Simulation summary

## tetragonal K4TlCl5 [I4/m]
HSE results
computed minimum direct energy gap: 5.00 eV
computed band gap with SOC: 4.48 eV
computed minimum direct band gap with spin-orbit coupling: 4.48 eV

## tetragonal AlGe2Sb [I-42d]
GGA-PBEsol results
lowest Γ-point phonon frequency excluding acoustic modes (imaginary reported as negative): 56.95 cm^-1

## Li4InBr5 [P3m1]
r2SCAN+rVV10 results
electron mass m* in the basal (ab) plane: 0.66 m₀

## monoclinic KCu4F8 [C2/m]
r2SCAN+U results
average QTAIM charge of K: 0.92 e
average QTAIM charge of Cu: 1.26 e
average QTAIM charge of F: -0.75 e